Simulation summary

With DFT-PBEsol, we obtain for LuYFe₄ (#216) an intrinsic (phonon-limited) resistivity along the easy transport direction at 300 K of 24.25 uOhm cm, a mean current spin polarization ⟨P⟩ (e-ph scattering only) of -5 %, an unsigned mean current spin polarisation with phonon scattering alone of 5 % and a largest phonon-limited transport spin polarisation along any direction of 5 %.
Calculations on CaPdIn4 (Cmcm) with DFT (r2SCAN) yield an intrinsic (phonon-limited) resistivity along the easy transport direction at 300 K of 11.97 uOhm cm.